| compound | symmetry | system | functional | remark | result |
|---|---|---|---|---|---|
| Pt2NbS6 | C2/m | - | rVV10 | - | mean bond length between the Nb site and its 6 nearest neighbours 2.513 Å |
| hexagonal NaPO₃NH₃ | P6₃ | positive charge carriers (holes) | r2SCAN with spin–orbit coupling | The holes are so heavy that they may hop rather than move in bands, which the calculation assumes | 900 K Seebeck coefficient when doped to 1e+18 carriers per cubic centimeter 850 μV K⁻¹; 900 K Seebeck coefficient when doped to 1e+19 carriers per cubic centimeter 652 μV K⁻¹; 900 K Seebeck coefficient when doped to 1e+20 carriers per cubic centimeter 453 μV K⁻¹; 900 K Seebeck coefficient when doped to 1e+21 carriers per cubic centimeter 252 μV K⁻¹ |
| orthorhombic Sr₂NiCuAl₄ | Amm2 | - | r²SCAN | - | reflectance (λ = 450 nm) 46 %; reflectance (λ = 550 nm) 43 %; reflectance (λ = 633 nm) 43 %; reflectance (λ = 650 nm) 44 % |
| trigonal Ca₃Ga₃TaSi₂O₁₄ | P321 | - | HSE06+D3 | - | formation enthalpy -2.83 eV atom⁻¹ |
| tetragonal NdZnGa₃ | I4̄m2 | - | r²SCAN | - | volume 19.1 A^3/atom |
| monoclinic Ga₃AlO₆ | C2/m | - | r²SCAN | - | magnetization M 0.00 μB per atom |
| monoclinic Ba₃In₂(PO₄)₄ | P2₁/c | - | r²SCAN | - | E_above_hull 0.0 meV atom⁻¹; cohesion energy 5.54 eV atom⁻¹; mass density 4.79 g/cm3 |
| cubic TiN(100) on a rhombohedral Ca₂PI(101̄4) substrate | - | - | r2SCAN+rVV10 | this method failed a lab check: work of separation | separation work 0.696 J/m^2 |
| orthorhombic Na₂P₃ | Fmmm | - | r²SCAN | - | E_above_hull 30 meV atom⁻¹; cohesion energy 2.89 eV atom⁻¹; mass density 2.10 g/cm3 |
| orthorhombic Rb₂UF₆ | Cmcm | - | r2SCAN+U and HSE06 | - | centre of the most intense infrared absorption band 362 1/cm; integrated intensity of the strongest infrared absorption band 530 km/mol; total IR intensity 2027 km/mol; maximum polar-mode LO frequency ω_LO 501 1/cm |
| Ti2MoGa3 | Cmmm | - | r²SCAN | - | elastic tensor component C44 73.8 GPa; elastic tensor component C55 140 GPa; elastic tensor component C66 57.8 GPa |
| Ca5SbP2 | I4/mcm | - | r2SCAN+rVV10 shifted to the HSE06 gap | - | long-wavelength refractive index 3.10; electronic dielectric constant 9.59; refractive index n (λ = 589 nm) 3.26 |
| orthorhombic Zn₂AlO₂N | Cmc2₁ | C replacing O (C(O)) | r2SCAN with HSE06 band edges | further charges may be stable | E_ZPL (electron capture, initial charge +3) 1.72 eV; relaxation energy E_rel (electron capture, initial charge +3) 0.99 eV; mean phonon energy of the q → q − 1 electron-capture transition with q = +3 79 meV |
| cubic Rb₂PtCl₆ | Fm3̄m | Sr replacing Rb (Sr(Rb)), Δμ at the growth limit of lowest defect ΔH_f | r2SCAN+rVV10 with HSE06 band edges | further charges may be stable | E_f(q = +1, E_F = E_VBM) -1.30 eV; E_f(q = 0, E_F = E_VBM) 0.80 eV |
| cubic ScF₃(110)/cubic BeSe(110) junction | - | - | r2SCAN+rVV10 with HSE06 band edges | - | valence band offset of the film with respect to the substrate -5.91 eV; conduction band offset of the film with respect to the substrate -0.46 eV |
| Cu10InSn | C2/m | -2.4% biaxial strain in the (010) plane | PET-MAD-S 1.6 (machine-learned potential) | - | lowest q = 0 optical phonon frequency ν_opt (minus sign if imaginary) 45.47 1/cm |